First-principles data

Crystal; Symmetry; measured; Method; Phonon entropy at 50 K [J/(mol K)]; Phonon entropy at 100 K [J/(mol K)]; Phonon entropy at 200 K [J/(mol K)]; Phonon entropy at 298 K [J/(mol K)]; Phonon entropy at 600 K [J/(mol K)]; Phonon entropy at 1000 K [J/(mol K)]
orthorhombic ordered ZrSe1.5S0.5; Pmn2_1, orthorhombic; -; r2SCAN+rVV10; 11.4; 35.4; 75.6; 102.9; 153.3; 191.1
triclinic CoO12V5; P1, triclinic; -; r2SCAN+U; 25; 92; 236; 355; 617; 832
orthorhombic RhSSb; Pca2_1, orthorhombic; -; r²SCAN; 4.8; 21.9; 56.7; 82.5; 132.0; 169.5
MgHg2Te3; Cmc21; -; r2SCAN+rVV10; 78.0; 147.0; 237.6; 294.6; 397.2; 473.4
tetragonal CoFeMn6; P4/mmm, tetragonal; -; r²SCAN; 10.4; 56.8; 154.4; 225.6; 359.2; 460.0
hexagonal Ga2O3; P6_3/mmc, hexagonal; Ga2O3 (β, C2/m): standard entropy = 20.31 cal/(mol K) (298 K); r²SCAN; 4.0; 19.0; 56.5; 89.5; 163.5; 223.5
ferrobustamite (Ca5FeO18Si6); -; -; r2SCAN+U; 24; 111; 315; 498; 909; 1263
tetragonal GeO6SnV; P4_2nm, tetragonal; -; r2SCAN+U; 4.5; 24.3; 81.0; 136.8; 266.4; 374.4
tetragonal In2Se4Zn; P-42m, tetragonal; -; r2SCAN+rVV10; 44.1; 109.9; 208.6; 273.7; 392.7; 481.6
KLi3B4O8; R-3; -; r²SCAN; 10; 43; 125; 203; 402; 582
orthorhombic Cs2P2Se6; Immm, orthorhombic; -; r2SCAN+rVV10; 94; 196; 331; 420; 587; 713
orthorhombic K3P2Sc; Ibam, orthorhombic; -; r2SCAN+rVV10; 30.0; 83.4; 164.4; 219.6; 320.4; 396.6
monoclinic InRb3S3; C2/m, monoclinic; -; r2SCAN+rVV10; 58.8; 133.7; 233.8; 298.9; 417.9; 506.8
wurtzite AlSb; -; AlSb (F-43m): standard entropy = 15.36 cal/(mol K) (298 K); r2SCAN+rVV10; 9.0; 23.4; 47.4; 64.6; 97.8; 122.8
apatite-type BrO12Sr5V3; -; -; r²SCAN; 57; 172; 374; 525; 840; 1094
monoclinic MoO7Te2; P2_1/c, monoclinic; -; r²SCAN; 22; 65; 148; 217; 364; 484
bixbyite-type S3Tm2; -; -; r²SCAN; 18.5; 54.0; 116.0; 160.0; 243.5; 306.5
rhombohedral Bi2O6SrTe; R3, rhombohedral; -; r²SCAN; 41; 105; 212; 292; 451; 574
tetragonal La2O2Te; I4/mmm, tetragonal; -; r²SCAN; 20.0; 56.5; 115.0; 157.5; 239.0; 301.5
tetragonal CdDy2Pd2; P4/mbm, tetragonal; -; r²SCAN; 43.5; 107.5; 187.0; 235.5; 322.0; 385.5
monoclinic BaF10Te2; C2/c, monoclinic; -; r2SCAN+rVV10; 46; 126; 263; 365; 573; 734
orthorhombic La3Sn7; Cmmm, orthorhombic; -; r²SCAN; 92; 219; 377; 474; 647; 774
orthorhombic GeSSe3Zr; Cmc2_1, orthorhombic; -; r2SCAN+rVV10; 22.2; 68.4; 146.4; 199.8; 300.6; 376.2
monoclinic MnO6Sr2W; P2_1/c, monoclinic; -; r2SCAN+U; 19; 67; 161; 235; 389; 512
NaCl-type NTm; -; -; r²SCAN; 3.4; 13.4; 32.4; 47.8; 79.2; 103.8
monoclinic LaLi3Se6Y2; C2/m, monoclinic; -; r²SCAN; 53; 166; 337; 449; 654; 805
Sr3CoScO6; R-3c; -; r2SCAN+U; 10; 48; 141; 221; 390; 526
triclinic As2Cu3O8; P-1, triclinic; -; r²SCAN; 20; 69; 172; 257; 447; 603
RuBi4I2; I4/m; -; r2SCAN+rVV10; 88.2; 177.8; 287.7; 354.9; 476.0; 564.9
C15 Bi2K; -; -; r2SCAN+rVV10; 42.0; 85.2; 134.7; 164.1; 216.3; 254.4
monoclinic FeRbSe2; C2/c, monoclinic; -; r2SCAN+rVV10; 31.2; 72.4; 129.6; 166.8; 234.4; 285.2
rhombohedral HfP2S6; R3, rhombohedral; -; r2SCAN+rVV10; 26.1; 75.6; 166.5; 236.7; 378.9; 490.5